With r2SCAN+rVV10 with independent particles and G0W0's gap, we obtain for CdAs2O6 (P-31m) (gap: G0W0, wavelength: 589, thickness: 500) a spread of the onset of absorption between polarisations of 0.23 eV, an absorption coefficient at 589 nm of 0.00 per μm, a limiting solar efficiency of a film 500 nm thick of 0.0 %, an electronic permittivity by independent particles of 3.46 and a Abbe number of 57.6.